[r²SCAN+rVV10] Sc2Ge3Br6Cl6 (P-31m): B0 = 17 GPa
[DFT (r2SCAN)] TiNbAs2 (P-3m1): B0 = 136 GPa
[DFT (r2SCAN)] Cs10CaSn12 (I-43m): B0 = 16 GPa
[DFT (r2SCAN)] ordered Sn0.75Ge0.25 (P-4m2): B0 = 48 GPa
[DFT (r2SCAN)] Mo6Fe5BeB6 (Pmn21): B0 = 265 GPa
[MACE-MPA-0 (machine-learned potential)] Pt5Cu4 (I4/mmm): B0 = 193 GPa
[r²SCAN+U] Cu5FeO8 (F-43m): B0 = 190 GPa
[DFT (PBEsol)] SnGe2Si5 (P-42m): B0 = 78 GPa
[DFT (r2SCAN)] Ba3InGaSn2 (Imm2): B0 = 32 GPa
[r²SCAN+rVV10] Mn2CrSe6 (C2/m): B0 = 38 GPa
[DFT (r2SCAN)] Ba3SeO6 (R-3): B0 = 106 GPa
[DFT (r2SCAN)] RbSH (rubidium bisulfide) (P21/m): B0 = 14 GPa
[DFT (r2SCAN)] ordered W0.5Mo0.5Pt (Pmm2): B0 = 309 GPa
[DFT (r2SCAN)] Dy3Os4Zn5Al7 (P63/mmc): B0 = 125 GPa
[DFT (r2SCAN)] Er3Si3O10F (P21/c): B0 = 139 GPa
[r²SCAN+U+rVV10] C22H34CoN2O20Zn (P-1): B0 = 30 GPa
[DFT (r2SCAN)] ZrRuIrIn (F-43m): B0 = 206 GPa
[r²SCAN+rVV10] C11H9ClN2O2 (P-1): B0 = 13 GPa
[DFT (r2SCAN)] Sc2CoGa (P4/mmm): B0 = 93 GPa
[DFT (r2SCAN)] FeIr2Zn (P4/mmm): B0 = 247 GPa
[DFT (r2SCAN)] Sc2Pd9Te (P4/mmm): B0 = 154 GPa
[MACE-MPA-0 (machine-learned potential)] Mn5Ga2Al (I4/mmm) (remark: not the ground state): B0 = 124 GPa
[DFT (PBEsol)] Y2MgGa2 (P4/mbm): B0 = 68 GPa
[PET-OMat-S (machine-learned potential)] BeCd3Se2Te2 (Cmm2): B0 = 44 GPa